Computed values

formula  space group  system  functional  result
calcium magnesium chromium nitride (CaMg2CrN4)  Pmn2_1  at T = 300 K  DFT-r2SCAN  frequency below which heat is carried (50%) 75 cm-1; frequency below which heat is carried (90%) 228 cm-1
Y2CS  R-3m  at T = 300 K  DFT-r2SCAN  frequency below which heat is carried (50%) 95 cm-1; frequency below which heat is carried (90%) 218 cm-1
PtP2O6F2  P-3  at T = 300 K  r²SCAN+rVV10  frequency below which heat is carried (50%) 48 cm-1; frequency below which heat is carried (90%) 111 cm-1
Cu3Mg(OH)6Cl2  P-3m1  at 300 K  r²SCAN+rVV10  frequency below which heat is carried (50%) 59 cm-1; frequency below which heat is carried (90%) 143 cm-1
MnP2O7  P21  at 600 K  r²SCAN+U  frequency below which heat is carried (50%) 79 cm-1; frequency below which heat is carried (90%) 314 cm-1
monoclinic KErW  -  at T = 600 K  DFT-r2SCAN  frequency below which heat is carried (50%) 56 cm-1; frequency below which heat is carried (90%) 441 cm-1
zinc nickel fluoride (ZnNi2F6)  P4_2/mnm  at T = 600 K  r²SCAN+U  frequency below which heat is carried (50%) 84 cm-1; frequency below which heat is carried (90%) 204 cm-1
SrYO(BO3)  Pnma  at 300 K  DFT-r2SCAN  frequency below which heat is carried (50%) 61 cm-1; frequency below which heat is carried (90%) 203 cm-1
strontium palladium oxide (Sr4PdO6)  R-3c  at T = 300 K  DFT-r2SCAN  frequency below which heat is carried (50%) 66 cm-1; frequency below which heat is carried (90%) 190 cm-1
tavorite lithium iron sulfate fluoride  -  at T = 300 K  r²SCAN+U  frequency below which heat is carried (50%) 58 cm-1
SnTeSe4  P2/m  at T = 600 K  r²SCAN+rVV10  frequency below which heat is carried (50%) 35 cm-1; frequency below which heat is carried (90%) 100 cm-1
quartz-type germanium(IV) oxide  -  at T = 600 K  DFT-r2SCAN  frequency below which heat is carried (50%) 60 cm-1; frequency below which heat is carried (90%) 193 cm-1
Ba2Fe(BO3)2  P-1  at T = 300 K  r²SCAN+U  frequency below which heat is carried (50%) 50 cm-1; frequency below which heat is carried (90%) 224 cm-1
K2CaZrSe4  P2/m  at 300 K  r²SCAN+rVV10  frequency below which heat is carried (50%) 63 cm-1; frequency below which heat is carried (90%) 131 cm-1
hexagonal lanthanum(III) phosphate  -  at T = 600 K  DFT-r2SCAN  frequency below which heat is carried (50%) 53 cm-1; frequency below which heat is carried (90%) 219 cm-1
ruthenium zirconium germanide (Ru2ZrGe)  Fm-3m  at T = 300 K  DFT-r2SCAN  frequency below which heat is carried (50%) 124 cm-1; frequency below which heat is carried (90%) 198 cm-1